## AuCo₃Ni₂Te₂ (P3m1)
r2SCAN results
compression modulus: 40 GPa

## hexagonal YPdAl (P-62m)
r2SCAN results
compression modulus: 100 GPa

## Zr4CoPdP2 (Pm)
r2SCAN results
compression modulus: 152 GPa

## NbO₄Ti (P1̄)
r²SCAN+U results
compression modulus: 195 GPa

## hexagonal close-packed Xe
r²SCAN+rVV10 results
compression modulus: 4 GPa
measured: Xe (solid, Fm-3m): bulk modulus 3.6 GPa (low-temperature solid)

## Mg₃Se₄ (P3̄m1)
r²SCAN+rVV10 results
compression modulus: 61 GPa

## Cu₂GeS₃ (Imm2)
r2SCAN results
compression modulus: 82 GPa

## Sc₂Te (P4/nmm)
PBEsol results
compression modulus: 61 GPa

## LaN₂W (P4/mmm)
PBEsol results
compression modulus: 204 GPa

## NSn₂Ti₆ (Fm3̄m)
r2SCAN results
compression modulus: 138 GPa

## Eu2IrH4 (I4/mmm)
r2SCAN results
compression modulus: 51 GPa

## Al₃BaGe (I4mm)
r2SCAN results
compression modulus: 54 GPa

## Br₆DyLiRb₂ (Fm3̄m)
r²SCAN+rVV10 results
compression modulus: 23 GPa

## LaCu2GaSi (I4mm)
r2SCAN results
compression modulus: 103 GPa

## Ca₃Se₄Sn (R3̄m)
r2SCAN results
compression modulus: 52 GPa

## HfSe₂SnTe₂ (P3̄m1)
rVV10 results
compression modulus: 29 GPa

## Mn₂Pd₉Sb (P4/mmm)
r2SCAN results
compression modulus: 162 GPa

## CuPt₃Ti₄ (Pmmm)
EAM (force field) results
compression modulus: 152 GPa

## In₃Rh₄Ta (P4/mmm)
r2SCAN results
compression modulus: 171 GPa

## Ba₄Ga₃Ir (Pmm2)
r2SCAN results
compression modulus: 27 GPa

## Cd₂HgSSe₂ (Cmc2₁)
r²SCAN+rVV10 results
compression modulus: 56 GPa

## B₄Co₂W (Immm)
r2SCAN results
compression modulus: 333 GPa

## CuNiScSn (F4̄3m)
r2SCAN results
compression modulus: 127 GPa

## Al₂Be₃O₁₈Si₆ (P6/mcc)
r2SCAN results
compression modulus: 186 GPa
measured: bulk modulus 176 GPa (beryl, single crystal, 298 K, adiabatic)